Calculated properties

* CsRb2Ag3As2 (cesium rubidium silver arsenide) (space group R-3m, No. 166): r2SCAN meta-GGA volume of the unit cell (hexagonal axes) 741.3 Å³, number of formula units Z 3
* BN (boron nitride) (space group P-6m2, No. 187): DFT (PBEsol) volume of the conventional unit cell (Z = 1) 11.60 Å³
* MgAgZn2Te4 (magnesium silver zinc telluride) (space group Ama2, No. 40): r2SCAN meta-GGA cell volume V 975.7 Å³, number of formula units Z 4
* TiSn7O16 (titanium tin oxide) (space group Immm, No. 71): HSE06 hybrid DFT unit cell volume 566.4 Å³, number of formula units Z 2
* BSe (boron monoselenide) (space group Fmm2, No. 42): r²SCAN+D3(BJ) unit cell volume (Z = 8) 262.6 Å³
* TlNO2 (thallium nitrite) (space group P3_121, No. 152): MACE-MPA-0 (machine-learned potential) unit cell volume 215.8 Å³, number of atoms in the cell 12
* KBaRhO3 (potassium barium rhodium oxide) (space group C2/m, No. 12): r2SCAN meta-GGA unit-cell volume (Z = 4) 419.8 Å³, volume per atom 17.49 Å³
* Pb2Cl3F (space group C2/m, No. 12): r²SCAN+rVV10 volume of the conventional unit cell 644.2 Å³, number of formula units Z 4
* LiLuPtGe (lithium lutetium platinum germanide) (space group F-43m, No. 216): r2SCAN meta-GGA unit-cell volume 263.7 Å³, number of atoms in the cell 16
* intermetallic Sc4ZrAg5 (space group P4/mmm, No. 123): r²SCAN+D3(BJ) cell volume 195.4 Å³, number of atoms in the cell 10
* Au2HgSiSTe3 (space group Cm, No. 8): PBE0-1/3 unit cell volume (16 atoms) 454.9 Å³, volume per atom 28.43 Å³
* ordered W0.5Mo0.5S2 (space group P-6m2, No. 187): PBE+D3(BJ) unit cell volume 104.0 Å³, number of atoms in the cell 6
* Hf6IrSe2 (hafnium iridium selenide) (space group P-62m, No. 189): r2SCAN meta-GGA volume of the unit cell (9 atoms) 174.1 Å³
* Rb2SnBr4 (space group Cmmm): r²SCAN+rVV10 conventional cell volume 606.8 Å³, number of formula units Z 2
* SnPbSi2Te6 (space group P312, No. 149): r²SCAN+rVV10 volume of the unit cell (Z = 1) 327.3 Å³
* RbCN (space group Pmmn, No. 59): DFT (PBEsol) cell volume 153.8 Å³, number of atoms in the cell 6
* Mg2CoIrSn2 (space group P-4m2): HSE06 hybrid DFT unit cell volume 112.5 Å³, number of formula units Z 1
* NaH3SeO5 (space group Cc, No. 9): MACE-MPA-0 (machine-learned potential) unit-cell volume 500.1 Å³, number of atoms in the cell 40
* AuBiS2 (gold bismuth sulfide) (space group R-3m, No. 166): PET-OMAD-S (machine-learned potential) volume of the conventional unit cell (hexagonal axes, 12 atoms) 336.5 Å³
* α-HGaO2 (space group Pnma, No. 62): SevenNet-0 (machine-learned potential) conventional cell volume 136.2 Å³, number of formula units Z 4
* Pt2PbGa2 (space group P63/mmc): DFT (PBEsol) cell volume (Z = 2) 191.4 Å³
* Sn3P2 (tin phosphide) (space group Pn-3m, No. 224): DFT (PBEsol) volume of the conventional unit cell (Z = 2) 276.2 Å³, volume per atom 27.62 Å³
* In3AlAs2P2 (space group Pmm2, No. 25): DFT (PBEsol) unit cell volume 202.5 Å³, number of atoms in the cell 8
* Ti3HfCN3 (space group R3m, No. 160): DFT (PBE) volume of the conventional unit cell (hexagonal axes) 247.5 Å³, number of formula units Z 3
* ZrRhGa (space group P-62m): r2SCAN meta-GGA cell volume V 151.8 Å³, number of formula units Z 3
* MgIn2O4 (magnesium indium oxide) (space group Imma, No. 74): r²SCAN+D3(BJ)-ATM volume of the unit cell (28 atoms) 348.8 Å³
* intermetallic PuPt (space group R-3m, No. 166): MACE-MPA-0 (machine-learned potential) (remark: not the ground state) volume of the conventional unit cell (hexagonal axes, Z = 3) 115.6 Å³, volume per atom 19.27 Å³
* HfTaVSi6 (hafnium tantalum vanadium silicide) (space group P2, No. 3): WC conventional cell volume 128.8 Å³, number of atoms in the cell 9
* Rb2S (rubidium sulfide) (space group P4_2/mnm, No. 136): MACE-MPA-0+D3(BJ) (machine-learned potential) cell volume V (Z = 2) 277.5 Å³
* MgCdHg2Se4 (magnesium cadmium mercury selenide) (space group R3m, No. 160): HSE06 hybrid DFT volume of the unit cell (hexagonal axes) 686.5 Å³, number of atoms in the cell 24
* Au2SiSe3 (space group Cmc21): r2SCAN meta-GGA unit cell volume (24 atoms) 644.4 Å³
* AsGa2BN4 (space group Pm, No. 6): DFT (PBE) cell volume V (8 atoms) 84.99 Å³